First-principles data

GGA-PBEsol run on Al5Co4W (P4/mmm, no. 123) (remark: without LO-TO splitting) finished: highest phonon wavenumber at q = 0 (without LO–TO splitting) = 411 cm-1
GGA-PBEsol run on Al6GaP7 (R3m, no. 160) (remark: without LO-TO splitting) finished: highest phonon wavenumber at q = 0 (without LO–TO splitting) = 479 cm-1